Calculated properties

According to r2SCAN, CuFeCoSn2 (Pmma) has an electronic density of states near the Fermi level (within about 0.4 eV) of 0.629 states/eV per atom, a spin polarisation of the electronic states near the Fermi level of -46.41 % and a largest local spin magnetic moment μ_spin of 2.570 μB.